CsCl-type GdCd (Pm-3m)
functional: DFT-r2SCAN
wavelength of the reflectance dip: 420 nm
reflectivity at the dip: 41 %

Li3Cr3GeO8 (R-3m)
functional: r2SCAN+U
hull distance: 22 meV atom⁻¹
ρ: 4.45 g/cm^3

Ba8BiP4 (F-43m)
functional: r2SCAN+rVV10
number of electrons per f.u. not assigned to any atom: 0.37

laurite (RuS2), Se_S center, in the growth that favours it most
functional: r2SCAN with HSE06 band edges
defect formation energy ΔHD,q (q = 0, EF = EV): 0.23 eV

Zr2Ta4In3C3 (C2/c)
functional: DFT-r2SCAN
average volume per atom: 16.3 Å3/atom

TiMoNiAl (F-43m)
functional: PET-OMat-S (machine-learned potential)
lowest ω_opt(Γ) (< 0 if imaginary): 178.1 cm-1

RbMgRhF6 (Imma)
functional: DFT-r2SCAN
K/G: 1.56
longitudinal wave velocity: 4.82 km s⁻¹
transverse sound velocity: 2.83 km s⁻¹
mean sound velocity vm: 3.14 km s⁻¹
T_Debye: 378 K
minimum phonon thermal conductivity: 0.95 W/mK

Cu3Zn(P2O7)2 (P21/c)
functional: r2SCAN+U
hull distance: 52 meV atom⁻¹
ρ: 4.10 g/cm^3